* AgCo2Ta in #123: PET-OMat-S (machine-learned potential) cell volume 54.63 Å³, number of atoms in the cell 4, volume per atom 13.66 Å³